Boltzmann equation in PET-MAD, on a structure that the potential relaxed and DFT didn't gives LiScPt2Be8 in R3m (temperature: 300) a directionally averaged lattice contribution to the thermal conductivity at 300 K (MLFF + BTE) of 8.81 W/m·K, a phonon thermal conductivity in the direction of highest conductivity at 300 K from Boltzmann transport calculations with an ML potential of 9.48 W/m·K, a LTC in the most thermally resistive direction at 300 K from the phonon Boltzmann equation with MLIP force constants of 7.46 W/m·K, a κ_L,max/κ_L,min at 300 K (MLIP, BTE) of 1.27, an isotropic average of κ_l at 300 K in the absence of isotopic disorder (MLFF-based Boltzmann transport calculation) of 8.89 W/m·K and an average phonon broadening relative to mode frequency at 300 K from the BTE with a machine-learning force field of 1.13 %.